Q: What does rMS-RPBEl give for SnGeSe3 (space group P-31m)?
A: The electronic density of states near the Fermi level (within about 0.2 eV) is 0.412 states/eV per atom.

Task: estimate the r²SCAN+rVV10 shifted to the HSE06 gap result for Tl₃PmAc₂Se₆ (space group C2/m).
Answer: refractive index n_a at 589 nm 2.89, index of refraction along b at a wavelength of 589 nm 2.89 and refractive index at 589 nm normal to the ab plane 2.91

Task: estimate the r2SCAN result for TiPtZn (space group P-3m1).
Answer: real part of the dielectric constant at a wavelength of 633 nm -0.12 and optical dielectric constant (imaginary part, 633 nm) 24

Task: estimate the r²SCAN+U result for BaMnCrO₆ (space group P2₁/c).
Answer: density ρ 4.17 g cm⁻³ and decomposition energy (negative if stable) 72 meV per atom

Task: estimate the r2SCAN result for SrLaNi2Sn4 (space group Amm2).
Answer: n(Sn 5s) per atom summed over filled states 1.4, mean energy of the filled tin 5s states measured from the Fermi level -7.60 eV, n(Sn 5p) per atom summed over filled states 3.0 and mean energy of the filled tin 5p states measured from the Fermi level -2.72 eV

Task: estimate the r²SCAN with HSE06 band edges result for BaGe on 6H-SiC(0001) (remark: this method failed its lab check).
Answer: electron Schottky barrier 0.59 eV and hole Schottky barrier 2.32 eV

Task: estimate the r²SCAN+U result for Pb8MnSi6O21 (space group R-3c).
Answer: V_zz(Mn) -3.26 ×10²¹ V/m², EFG asymmetry (Mn) 0.00, absolute value of eQV_zz/h at the manganese nucleus 26.0 MHz, highest ν_NQR(Mn) 7.79 MHz, V_zz(Si) 2.25 ×10²¹ V/m² and EFG asymmetry (Si) 0.35

Task: estimate the r²SCAN+rVV10 result for CsAgPb2Cl7 (space group I-4m2).
Answer: mean Bader effective charge Q_B of Cs 0.89 e, mean Bader effective charge Q_B of Ag 0.69 e, mean Bader effective charge Q_B of Pb 1.40 e and mean Bader effective charge Q_B of Cl -0.62 e

Task: estimate the HSE06 result for RbKNaAs (space group P6₃mc) (remark: without LO-TO splitting).
Answer: highest Γ-point phonon frequency 155 cm^-1

Task: estimate the HISS+SOC result for the (100) surface of IrRhNi2 (space group I-4m2) (3.6 Å film).
Answer: work function φ 5.05 eV

Q: What does r2SCAN give for Zn₂Ge₃O₈ (space group P4₃32)?
A: The mean Zn Bader volume is 10.5 Å3, the mean Ge Bader volume is 6.2 Å3 and the mean O Bader volume is 12.4 Å3.

Q: What does r²SCAN+rVV10 give for YCuTe₂ (space group P3m1)?
A: The electron eff. mass (ab plane) is 0.44 m_0 and the electron effective mass m_e* along the c direction is 1.1 m_0.

Q: What does r2SCAN give for Ni₂CoSb (space group P4/mmm)?
A: The magnetic moment per atom is 0.49 μB per atom.

Task: estimate the r2SCAN result for rhombohedral Th₂Fe₇ (space group R-3m).
Answer: magnetic moment per atom 1.73 μB per atom
Experiment gives Th2Fe7 (Ce2Ni7 type, P63/mmc) a saturation moment per atom of 1.07 μB (0 K).

Task: estimate the r²SCAN+rVV10 result for C2H5Cl3O (space group Pca21).
Answer: VB1–VB2 splitting 0.00 eV

Q: What does r²SCAN+rVV10 give for Cs2AgLaI6 (space group P-3m1)?
A: The density-of-states mass of conduction electrons is 1.7 m_0, the effective DOS N_c (T = 300 K) is 5.3e+19 cm^-3, the energy separation between the two lowest conduction bands is 0.12 eV, the hole effective mass m_p* is 1.7 m_0, the m*_DOS,h is 6.7 m_0 and the effective density of states in the valence band at 300 K is 4.4e+20 cm^-3.

Task: estimate the r²SCAN with HSE06 band edges result for Li_Zn in zinc cyanamide (space group I-42d) (remark: further charges may be stable).
Answer: acceptor ionization energy (−/0) 1.09 eV and E_c − ε(−/0) 3.81 eV

Q: What does r2SCAN give for Tm₂FeC₄ (space group Ibam)?
A: The V_zz(Fe) is -7.81 ×10²¹ V/m² and the EFG asymmetry (Fe) is 0.41.

Q: What does PBEsol give for In₂AlNAs₂ (space group Imm2)?
A: The volume per atom is 21.0 A^3/atom.

Task: estimate the r2SCAN result for Ac₄O₂S₃F₂ (space group P-3m1).
Answer: √⟨u_c²⟩ of Ac at 298 K 0.079 Å, u_rms,⊥c(Ac, 298 K) 0.069 Å, √⟨u_c²⟩ of O at 298 K 0.086 Å, u_rms,⊥c(O, 298 K) 0.089 Å, √⟨u_c²⟩ of S at 298 K 0.084 Å and u_rms,⊥c(S, 298 K) 0.091 Å

Task: estimate the r2SCAN result for LiSr₃PtO₆ (space group R-3c).
Answer: E_f -2.25 eV per atom

Q: What does r2SCAN give for Rb₆Cu₂O₅ (space group Cm)?
A: The E_above_hull is 35 meV per atom, the atomization energy per atom is 3.15 eV per atom and the density ρ is 4.22 g cm⁻³.

Q: What does r2SCAN give for magnesium zirconate (space group R-3) (at a temperature of 300 K)?
A: The frequency below which phonons contribute 50% of κ_L is 73 cm^-1 and the frequency below which phonons contribute 90% of κ_L is 242 cm^-1.

Q: What does r²SCAN+SOC give for a neutral Rh vacancy (site 3 of 3) in Sr2Rh5Ge4 (space group Fmmm) (33-atom cell, from the pure elements) (remark: doubtful: it includes the strain energy of another functional's geometry)?
A: The E_f is 1.68 eV.

Q: What does r2SCAN give for Cs₂Pt(CN)₄Br₂ (space group C2/c)?
A: The n(N 2p) per atom summed over filled states is 3.6, the band center ε_2p − E_VBM of occupied N states is -2.01 eV, the n(Br 4p) per atom summed over filled states is 5.3 and the band center ε_4p − E_VBM of occupied Br states is -0.91 eV.

Q: What does r2SCAN give for the (102) face of W₂BeB (space group Amm2)?
A: The γ_surf is 3.54 J m⁻².

Q: What does r2SCAN give for Va_O× in YAl₃O₆ (space group C2/c) (8f site at (0.14, -0.03, 0.53), O-rich conditions)?
A: The E_f is 6.54 eV.

Task: estimate the r2SCAN result for Zr2Ni2Zn (space group P4/mbm).
Answer: K_0 140 GPa

Q: What does r2SCAN give for Lu₂Sc₃S₆ (space group C2/m)?
A: The worst-axis resistivity scaling figure of merit ρ_0 × λ is 19.1 ×10⁻¹⁶ Ω m².

Task: estimate the r2SCAN result for Sr₂PdZnGa₂ (space group Ibam).
Answer: lightness in the CIE L*a*b* color space 81, color coordinate a* -3, colour coordinate b* 6 and C* 6

Q: What does LDA give for ScAsS₄ (space group I-4) (remark: doubtful: it relaxed to a cell whose proportions differ from the given one's by over 8%)?
A: The calculated E_g is 0.64 eV.

Task: estimate the PET-MAD-S 1.6 (machine-learned potential) result for HfTi4N (space group C2/c).
Answer: K_0 127 GPa